Computed values

triclinic Mn₃O₅ [P1̄]; PBEsol+DMFT at 600 K, paramagnetic (remark: probably too wide); paramagnetic DFT+DMFT gap 2.3 eV
cubic LaPtB [P2₁3]; r2SCAN; ρ_calc 10.38 g/cm³; energy above the lowest-energy combination of other phases 185 meV atom⁻¹; cohesive energy per atom 6.09 eV atom⁻¹; density of states at the Fermi level 0.40 per eV per atom
tetragonal RbAlSiTe₄ [P4/nbm]; evGW0 from r²SCAN; minimum direct band gap (evGW0) 2.62 eV
monoclinic In₂Te₂BrCl [Pm]; r²SCAN+rVV10; calculated bandgap energy 1.7 eV